LuNiO3 (010) surface in Imma, outermost layer LuO, subsurface O and, on the other side, outermost layer O, subsurface Ni by DFT-r2SCAN -> mean tensile surface stress averaged over directions -0.3 N/m